Simulation summary

[r2SCAN] trigonal ordered In0.25Ga0.75P (space group P3m1, No. 156), -1.2% (10-10) biaxial strain: cell length c = 12.82 Å, mass density = 4.381 g/cc, nearest-neighbor distance averaged over all atoms = 2.366 Å, distance from gallium to the closest atom in its first coordination shell = 2.335 Å, maximum distance from Ga to its first-shell neighbors = 2.390 Å, ε⊥ (normal to the (10-10) plane) = 0.717 %
[r2SCAN] rhombohedral RbCO3 (space group R-3c, No. 167), -3.6% (11-20) biaxial strain: cell length c = 20.35 Å, mass density = 2.487 g/cc, nearest-neighbor distance averaged over all atoms = 1.579 Å, distance from rubidium to the closest atom in its first coordination shell = 2.828 Å, maximum distance from Rb to its first-shell neighbors = 2.910 Å, ε⊥ (normal to the (11-20) plane) = 3.637 %